Computed values

Compound; Space group; Theory; Remark; Result
CaMg2Sb2; P-3m1, No. 164; PET-OMAD-S (machine-learned potential); -; cell volume (Z = 1) 138.4 Å³
KCo2S2; I4/mmm; GGA-PBEsol; doubtful: it relaxed to a cell whose proportions differ from the given one's by over 8%; cell volume (Z = 2) 167.4 Å³
Y2Co2SiGe; Imma; optPBE-vdW; -; "cell volume 429.2 Å³; number of formula units Z 4; volume per atom 17.88 Å³"
Zr2C; P-3m1, No. 164; optB88-vdW; -; "cell volume 51.72 Å³; number of atoms in the cell 3"
zircon-type ScAsO4; -; PET-OMAD-S (machine-learned potential); -; "cell volume 280.3 Å³; number of atoms in the cell 24; volume per atom 11.68 Å³"
TlIn2N3O6; C2, No. 5; r²SCAN; -; "cell volume (24 atoms) 381.0 Å³; volume per atom 15.87 Å³"
NbWSi; P-62m, No. 189; GGA-PBE; -; "cell volume 140.1 Å³; number of formula units Z 3"
LaPdIn; P-62m, No. 189; PET-OMat-S (machine-learned potential); -; "cell volume (Z = 3) 221.9 Å³; volume per atom 24.66 Å³"
CaHg2; C2/m, No. 12; GGA-PBEsol; -; "cell volume (Z = 4) 291.5 Å³; volume per atom 24.29 Å³"
B1 CaSe; -; DFT-LDA; -; cell volume (Z = 4) 195.4 Å³
BaPt4Al6; P-6m2, No. 187; r²SCAN; -; "cell volume 193.1 Å³; number of formula units Z 1"
ZnCd2Te3; P3m1; r²SCAN; -; "cell volume 395.7 Å³; number of formula units Z 2"